When trigonal KCoAu3(CN)6 [P312] is calculated with r2SCAN and HSE06, the ε_∞ is 3.34, the ionic permittivity is 1.10, the refr. index is 1.83, the birefringence magnitude is 0.001, the sub-gap reflectivity R is 0.086 and the electronic polarizability is 32.6 Å³ per formula unit.